DFT results

As measured, AgBiS2 (phase not stated) has a formation enthalpy of -118.6 kJ/mol (298 K, EMF). When AgBiS2 (R-3m) is calculated with r²SCAN, the heat of formation is -0.31 eV/atom.
When B2NP (P3m1) (-0.75% (0001) biaxial strain) is calculated with r²SCAN, the electron effective mass is 0.40 m_e.